{"formula": "La₃Pt₈Sr", "sg": "R3m, #160", "xc": "DFT (r2SCAN)", "electrons per atom (filled shells, La 5d)": 2.2, "band centre from the Fermi level (filled shells, La 5d) [eV]": -3.25, "electrons per atom (filled shells, La 4f)": 0.2, "band centre from the Fermi level (filled shells, La 4f) [eV]": -2.54, "electrons per atom (filled shells, Pt 5d)": 9.0, "band centre from the Fermi level (filled shells, Pt 5d) [eV]": -3.41}
{"formula": "I₆InK₃O₁₈", "sg": "P-1, #2", "xc": "DFT (r2SCAN)", "electrons per atom (filled shells, I 5p)": 2.2, "band centre from the valence band top (filled shells, I 5p) [eV]": -4.90, "electrons per atom (filled shells, O 2p)": 5.0, "band centre from the valence band top (filled shells, O 2p) [eV]": -2.15}